Simulation summary

At the r2SCAN+rVV10 level, K3DyY2Se6 [C2/m, #12] shows a DOS effective mass m_d* of the conduction band of 1.4 m0, a N_C (300 K) of 4.1e+19 per cm³, a CB1–CB2 separation of 0.37 eV, a m_h of 0.71 m0, a hole density-of-states effective mass of 1.4 m0 and a N_V (300 K) of 4.1e+19 per cm³.

According to r2SCAN+rVV10, C12H13N5O2 [P-1, #2] has a DOS effective mass m_d* of the conduction band of 8.6 m0, a N_C (300 K) of 6.3e+20 per cm³, a CB1–CB2 separation of 0.00 eV, a hole density-of-states effective mass of 35 m0, a N_V (300 K) of 5.1e+21 per cm³ and an energy offset between the first and second valence bands of 0.00 eV.

According to r2SCAN+U+rVV10, K2MnI2Br2 [C2/m, #12] has a DOS effective mass m_d* of the conduction band of 2.4 m0, a N_C (300 K) of 9.5e+19 per cm³, a splitting between the lowest CB and the next like-spin CB of 0.23 eV, a m_h of 1.2 m0, a hole density-of-states effective mass of 2.8 m0 and a N_V (300 K) of 1.2e+20 per cm³.

According to r2SCAN+rVV10, C17H17N3O2 [Pc, #7] has a DOS effective mass m_d* of the conduction band of 6.2 m0, a N_C (300 K) of 3.9e+20 per cm³, a CB1–CB2 separation of 0.13 eV, a m_h of 7.5 m0, a hole density-of-states effective mass of 10 m0 and a N_V (300 K) of 8.3e+20 per cm³.

According to r2SCAN+U+rVV10, Fr2WBr6 [Fm-3m] has a DOS effective mass m_d* of the conduction band of 7.2 m0, a N_C (300 K) of 4.8e+20 per cm³, a splitting between the lowest CB and the next like-spin CB of 1.00 eV, a m_h of 4.9 m0, a hole density-of-states effective mass of 4.6 m0 and a N_V (300 K) of 2.4e+20 per cm³.

At the r2SCAN+U level, Ca2CoF6 [P2_1/c, #14] shows a DOS effective mass m_d* of the conduction band of 21 m0, a N_C (300 K) of 2.4e+21 per cm³, a splitting between the lowest CB and the next like-spin CB of 0.00 eV, an energy offset to the CBM of the other spin channel of 1.19 eV, a hole density-of-states effective mass of 16 m0 and a N_V (300 K) of 1.6e+21 per cm³.

At the r2SCAN+rVV10 level, RbK2Np3S8 [Cm, #8] shows a DOS effective mass m_d* of the conduction band of 5.4 m0, a N_C (300 K) of 3.1e+20 per cm³, a splitting between the lowest CB and the next like-spin CB of 0.06 eV, an energy offset to the CBM of the other spin channel of 1.03 eV, a m_h of 6.6 m0 and a hole density-of-states effective mass of 3.7 m0.

At the r2SCAN meta-GGA level, Mg2Be3(PO4)3(OH)·6H2O [P63] shows a DOS effective mass m_d* of the conduction band of 0.51 m0, a N_C (300 K) of 9.2e+18 per cm³, a CB1–CB2 separation of 1.88 eV, a m_h of 26 m0, a hole density-of-states effective mass of 12 m0 and a N_V (300 K) of 9.9e+20 per cm³.

At the r2SCAN meta-GGA level, LiYW2O8 [P2/c, #13] shows a DOS effective mass m_d* of the conduction band of 5.3 m0, a N_C (300 K) of 3e+20 per cm³, a CB1–CB2 separation of 0.00 eV, a m_h of 3.5 m0, a hole density-of-states effective mass of 4.1 m0 and a N_V (300 K) of 2.1e+20 per cm³.

At the r2SCAN meta-GGA level, Rb2AgF5 [P4/mmm, #123] shows a DOS effective mass m_d* of the conduction band of 6.7 m0, a N_C (300 K) of 4.3e+20 per cm³, a splitting between the lowest CB and the next like-spin CB of 0.83 eV, a hole density-of-states effective mass of 27 m0, a N_V (300 K) of 3.5e+21 per cm³ and an energy separation to the next valence band of the same spin of 0.59 eV.

At the r2SCAN meta-GGA level, Ba2Pb3O8 [C2/m, #12] shows a DOS effective mass m_d* of the conduction band of 0.42 m0, a N_C (300 K) of 6.9e+18 per cm³, a CB1–CB2 separation of 2.33 eV, a m_h of 3.1 m0, a hole density-of-states effective mass of 5.7 m0 and a N_V (300 K) of 3.4e+20 per cm³.

At the r2SCAN+rVV10 level, BiSnSe [P3m1, #156] shows a DOS effective mass m_d* of the conduction band of 0.55 m0, a N_C (300 K) of 1e+19 per cm³, a CB1–CB2 separation of 0.89 eV, a m_h of 0.23 m0, a hole density-of-states effective mass of 1.5 m0 and a N_V (300 K) of 4.8e+19 per cm³.

According to r2SCAN+rVV10, CsNdMgTe3 [Cmcm, #63] has a DOS effective mass m_d* of the conduction band of 0.78 m0, a N_C (300 K) of 1.7e+19 per cm³, a CB1–CB2 separation of 0.18 eV, a m_h of 0.60 m0, a hole density-of-states effective mass of 1.0 m0 and a N_V (300 K) of 2.6e+19 per cm³.

At the r2SCAN meta-GGA level, SrGaO(BO3) [Pbam, #55] shows a DOS effective mass m_d* of the conduction band of 0.50 m0, a N_C (300 K) of 8.9e+18 per cm³, a CB1–CB2 separation of 0.48 eV, a m_h of 4.9 m0, a hole density-of-states effective mass of 4.4 m0 and a N_V (300 K) of 2.3e+20 per cm³.

According to r2SCAN+rVV10, C24H32Lu2O22 [P-1, #2] has a DOS effective mass m_d* of the conduction band of 10 m0, a N_C (300 K) of 8.4e+20 per cm³, a CB1–CB2 separation of 0.00 eV, a m_h of 8.0 m0, a hole density-of-states effective mass of 7.1 m0 and a N_V (300 K) of 4.7e+20 per cm³.

According to r2SCAN+rVV10, Ba6Sb2AsN [P21/c] has a DOS effective mass m_d* of the conduction band of 0.73 m0, a N_C (300 K) of 1.6e+19 per cm³, a CB1–CB2 separation of 0.21 eV, a m_h of 1.1 m0, a hole density-of-states effective mass of 1.9 m0 and a N_V (300 K) of 6.5e+19 per cm³.